First-principles data

| Formula | Symmetry | Theory | Result |
|---|---|---|---|
| Co6TaTi | P4/mmm | GGA-PBE | cell volume 94.00 Å³; number of formula units Z 1 |
| CuAu-type IrNb | - | GGA-PBEsol | cell volume V 31.11 Å³; number of atoms in the cell 2 |
| ordered Sr3Sn0.5Si0.5O | Fm-3m | GGA-PBEsol | cell volume 1024 Å³; number of atoms in the cell 40 |
| Tl2BiOF5 | I4mm | GGA-PBEsol | volume of the unit cell 348.5 Å³; number of atoms in the cell 18 |
| MoNbSe2Te2 | P2/m | GGA-PBE | unit cell volume 157.0 Å³; number of formula units Z 1; volume per atom 26.17 Å³ |
| L12 Ni3Mn | Pm-3m | CHGNet 0.3.0 (machine-learned potential) | cell volume (4 atoms) 44.73 Å³ |
| Nb5Si3 | P63/mcm | r²SCAN | unit cell volume (16 atoms) 259.7 Å³ |
| Cu2La | P6/mmm | GGA-PBE | volume of the conventional unit cell (Z = 1) 63.96 Å³; volume per atom 21.32 Å³ |
| CuNiSe2S2 | P2/m | CHGNet 0.3.0 (machine-learned potential) | volume of the conventional unit cell 104.2 Å³; number of formula units Z 1; volume per atom 17.37 Å³ |
| half-Heusler NiScSb | - | AM05 | unit cell volume 219.8 Å³; number of atoms in the cell 12 |
| Bi2I4O13 | P2_12_12_1 | BEEF-vdW | volume of the unit cell 1306 Å³; number of atoms in the cell 76 |
| Ag2AlBO4 | I-4 | r²SCAN | unit cell volume (Z = 2) 174.0 Å³ |